Simulation summary

| Formula | Space group | Case | Theory | Remark | avg. NN distance at the Sb site (4 neighbors) [angstrom] |
|---|---|---|---|---|---|
| LuSbO4 | I41/amd | on the lattice of LuVO4 | HSE06 | doubtful: two programs disagree under PBEsol | 1.831 |